formula & symmetry & case & functional & result \\
\hline
monoclinic C15H10CdO6 & P2/c & N at the O position, at (x, y, z) = (0.07, 0.16, 0.97), Wyckoff 4g & r2SCAN+rVV10 with HSE06 band edges & (0/−) acceptor level above the valence band 1.74 eV; (0/−) acceptor level below the conduction band 1.57 eV \\
tetragonal RhRuZrSc & P4mm & - & DFT (r2SCAN) & plasma frequency 3.60 eV; RMS Fermi velocity 5.19 ×10⁵ m/s; ρ_0 × λ 21.2 ×10⁻¹⁶ Ω m²; lowest Drude plasma frequency 3.02 eV; largest principal value of ω_p 3.86 eV; best-axis ρλ 18.0 ×10⁻¹⁶ Ω m² \\
orthorhombic Au2RbCsO4 & Amm2 & 3 GPa & AM05 & computed direct gap E_g,dir 1.617 eV \\
orthorhombic Al2Ga3InP6 & C222 & - & PET-OMAD-S+D3(BJ) (machine-learned potential) & lowest q = 0 optical phonon frequency ν_opt (minus sign if imaginary) 72.14 cm-1; lattice thermal conductivity at 300 K, averaged over x, y and z 26.74 W/mK; average lattice thermal conductivity of the isotopically pure crystal at 300 K 27.10 W/mK \\
monoclinic NiY4Sb & P21/m & - & DFT (r2SCAN) & Fermi-level density of states g(E_F) in the presence of SOC 0.60 per eV per atom \\
tetragonal ZnRh2Si & P4/mmm & - & DFT (r2SCAN) & plasma frequency 5.45 eV; RMS Fermi velocity 6.70 ×10⁵ m/s; ρ_0 × λ 12.8 ×10⁻¹⁶ Ω m²; lowest Drude plasma frequency 5.10 eV; largest principal value of ω_p 6.10 eV; best-axis ρλ 8.72 ×10⁻¹⁶ Ω m² \\
orthorhombic VBaOF5 & Pbcm & - & DFT (r2SCAN) & computed direct band gap 3.32 eV \\
triclinic KCsSiTeSe2 & P-1 & - & r2SCAN+rVV10 & formation enthalpy -1.03 eV/atom \\
rhombohedral RuCa4O6 & R-3c & (01-12) face, O-terminated, with 2 Ca beneath and, on the other side, O-terminated, with Ca beneath & DFT (r2SCAN) & surface energy γ̄ (mean of top and bottom surfaces) 1.34 J m⁻²; mean tensile surface stress τ (in-plane average) 1.3 N/m \\
rhombohedral Ga2ZnCu4Ca & R-3m & - & DFT (r2SCAN) & L* 89; CIE a* -1; color parameter b* 22; metric chroma C*_ab 22 \\
hexagonal Co5FeGe3 & P63/mcm & - & DFT-PBEsol & V/N 11.4 Å³ per atom \\
Ba3Al10TiO20 & C2/m & - & DFT (r2SCAN) & √⟨u_a²⟩ of Ti at 298 K 0.073 Å; RMS atomic displacement (Ti, b axis, 298 K) 0.065 Å; root-mean-square displacement of titanium along the c axis at 298 K 0.054 Å; √⟨u_a²⟩ of O at 298 K 0.085 Å; RMS atomic displacement (O, b axis, 298 K) 0.080 Å; root-mean-square displacement of oxygen along the c axis at 298 K 0.082 Å \\